Computed values

r2SCAN, by a search for non-collinear orders run on MgFe2O4 (magnesium ferrite) (R-3m, no. 166) finished: total magnetic moment allowing for noncollinear order = 0.00 μB per formula unit